Calculated properties

ordered Ge$_{1.5}$Si$_{1.5}$N$_{4}$ [#6] was studied in DFT-PBE, where its conventional cell volume equals 163.7 Å³ and its number of atoms in the cell equals 14.